Simulation summary

DFT-r2SCAN run on La12GeSi6 (#204) finished: CIE L* = 79, a* value = -2, CIELAB b* = 6, C* value in CIELAB color space = 6
r²SCAN+U+rVV10 run on FeBr2·4H2O (#14) finished: conduction-band density-of-states effective mass = 11 m0, 300 K effective density of conduction-band states NC = 9.1e+20 per cm³, energy distance to the next-lowest conduction band with the same spin orientation = 0.00 eV, E_CBM(opposite spin) − E_CBM = 0.00 eV, hole effective mass = 8.7 m0, valence-band density-of-states effective mass = 6.8 m0